Computed values

Q: What does r²SCAN give for vanadium nickel arsenide (V$_2$Ni$_9$As) [P4/mmm, No. 123]?
A: The reflectance (450 nm) is 64 %, the reflectance (550 nm) is 65 %, the reflectance (633 nm) is 67 % and the reflectance (650 nm) is 67 %.

Q: What does r²SCAN give for Cr3AlC [Pm-3m]?
A: The reflectance (450 nm) is 52 %, the reflectance (550 nm) is 47 %, the reflectance (633 nm) is 52 % and the reflectance (650 nm) is 53 %.